Computed values

[DFT-PBEsol] Zr2CN [C2/c]: unit cell volume = 393.4 Å³, number of formula units Z = 8, volume per atom = 12.29 Å³
[DFT-r2SCAN] Cd3STe2 [Imm2]: conventional cell volume = 380.8 Å³, number of atoms in the cell = 12